Calculated properties

Task: estimate the HSE06 + SOC result for mobile electrons in RbPO3 (rubidium metaphosphate) [P2_1/c].
Answer: thermopower at room temperature for a doping level of 1e+18 cm⁻³ -398 uV/K, thermopower at room temperature for a doping level of 1e+19 cm⁻³ -208 uV/K and thermopower at room temperature for a doping level of 1e+20 cm⁻³ -66 uV/K

Q: What does r²SCAN give for Ba2CuAl [Amm2]?
A: The interband part of Im ε(ω) at a photon energy of 0.5 eV is 45, the interband part of Im ε(ω) at a photon energy of 0.75 eV is 28, the interband part of Im ε(ω) at a photon energy of 1 eV is 18, the interband part of Im ε(ω) at a photon energy of 1.25 eV is 15, the interband part of Im ε(ω) at a photon energy of 1.5 eV is 16 and the interband part of Im ε(ω) at a photon energy of 2 eV is 15.

Task: estimate the r²SCAN+U result for Ba3SrMo2O9 [P-3m1].
Answer: m* of holes parallel to the (001) plane 4.0 m₀

Task: estimate the r²SCAN+U result for NiSeO3 (nickel selenite) [Pnma].
Answer: net magnetization 0.0 μ_B/atom